Computed values

When Mg5EuSb4 [P-3m1, no. 164] is calculated with r2SCAN+rVV10, the mean energy of the filled antimony 5p states measured from the Fermi level is -2.88 eV.